Formula  Space group  System  Functional  Remark  Result  lab value
ZnHgSeTe  No. 156  (001) biaxial strain, ε = +1.5%  Stillinger-Weber (force field)  -  strain-induced change in total energy 3.114 meV atom⁻¹; mean biaxial stress (tension positive) 1.196 GPa  -
ScRu2Al2  No. 127  -  r²SCAN  -  electron occupation of the 3d subshell per scandium atom 1.8; centre of gravity of the occupied Sc 3d states with respect to the Fermi energy -2.32 eV; electron occupation of the 4d subshell per ruthenium atom 7.7; centre of gravity of the occupied Ru 4d states with respect to the Fermi energy -2.19 eV; electron occupation of the 3p subshell per aluminum atom 2.1; centre of gravity of the occupied Al 3p states with respect to the Fermi energy -3.45 eV  -
Ca3LaNP2  Immm  -  WC  -  computed Eg (direct) 0.543 eV  -
YNi2Sn2  No. 12  -  r²SCAN  -  stiffness matrix element C11 150 GPa; stiffness matrix element C12 68.7 GPa; stiffness matrix element C13 94.1 GPa; stiffness matrix element C22 132 GPa; stiffness matrix element C23 88.6 GPa; stiffness matrix element C33 138 GPa  -
ZrPd4Zn3  No. 166  -  r²SCAN  -  modulus of rigidity (G) 22.4 GPa; Young modulus 64.1 GPa; Poisson's ratio σ 0.43; D_calc 9.78 g/cm3; hydrostatic bulk modulus 155 GPa; AU 26  -
CaMg5Bi4  No. 164  T/K = 300  r2SCAN+rVV10  -  median phonon mean free path for heat conduction 13 nm; median vg of heat-carrying phonons 1.6 km/s; median relaxation time of heat-carrying phonons 9.2 ps  -
Os on top of 4H-SiC(0001)  -  -  r2SCAN with HSE06 band edges  this method failed its lab check  φBn 2.19 eV; φBp 0.94 eV  -
SrIn2Ga2  No. 139  -  r²SCAN  -  unscreened free-carrier plasma energy ħω_p 5.14 eV; smallest eigenvalue of the unscreened plasma frequency tensor 3.49 eV; lowest plasmon frequency 11.67 eV; plasmonic FOM (−Re ε/Im ε) at 633 nm 0.12; solar absorptance of an opaque sample 36 %; T_vis of a 10 nm film 21 %  -
BiTeS  C2/m  electrons  HSE06 with spin–orbit coupling  -  peak relaxation-time-normalized power factor at 300 K with S at least 100 μV K⁻¹ in absolute value 31 ×10¹⁰ W/(m K² s)  -
PuGe3  No. 221  -  GGA-PBEsol  not the ground state  mean atomic volume 18.3 Å3/atom  -
P63/mmc Al5C3N(0001) on P-3m1 TiS2(0001)  -  -  r2SCAN+rVV10 with HSE06 band edges  -  VBM of Al5C3N relative to TiS2 -0.19 eV; CBM of Al5C3N relative to TiS2 1.50 eV  -
Ir7Rh  No. 225  -  PET-OMat-S (machine-learned potential)  -  lowest zone-centre optic mode frequency (negative when imaginary) 102.8 cm^-1  -
Ba5Sb2OSe  No. 123  -  r2SCAN+rVV10  -  computed minimum direct band gap with spin-orbit coupling 0.68 eV  -
mercuric sulfate  No. 31  -  r2SCAN+rVV10  -  heat of formation -1.19 eV atom⁻¹  formation enthalpy = -704 kJ/mol (orthorhombic)
MnGaTaO6  No. 102  -  HSE  -  computed Eg 2.56 eV  -
CaPt6Ga12  No. 166  -  r²SCAN  -  perceptual lightness L* 81; CIE 1976 a* coordinate 1; b* (CIELAB color) 0.00; CIE 1976 a,b chroma 1  -